Simulation summary

r2SCAN meta-GGA gives Cd2Zn2S3Se in Amm2 a reciprocal of the direction-averaged inverse hole effective mass of 0.370 mₑ.